Sr₂Mg₃Al (space group R3̄m) by r²SCAN -> hyperbolic spectral bandwidth Δ(ħω) 0.00 eV, interband ε2 averaged over 800–2500 nm 39